First-principles data

Formula & Space group & Case & Functional & Remark & Result \\
\hline
AlScN2 & C2/m & -3% biaxial strain in the (100) plane & r2SCAN-L & - & strain-induced change in total energy 34.12 meV atom⁻¹; average in-plane stress (tensile positive) -18.80 GPa \\
Ta4NbW & C2/m & +0.8% biaxial strain in the (010) plane & PET-OMAD-S (machine-learned potential) & - & strain-induced change in total energy 1.179 meV atom⁻¹; average in-plane stress (tensile positive) 1.410 GPa \\
LiCsGeF6 & P312, no. 149 & under biaxial strain of -3% in the (0001) plane & r2SCAN+rVV10 & - & strain-induced change in total energy 5.609 meV atom⁻¹; average in-plane stress (tensile positive) -1.947 GPa \\
Rh5VNb4 & P4/mmm, no. 123 & (001) biaxial strain, ε∥ = +1.5%, ε⊥ = 0 & PBEsol & doubtful & strain-induced change in total energy 10.46 meV atom⁻¹ \\